Calculated properties

formula; space group; case; method; calculated gap bowing [eV]
Cu₂HgGe₀.₁₃₃Sn₀.₈₆₇S₄; I4̄2m; disordered solid solution; HSE06 hybrid DFT; 0.03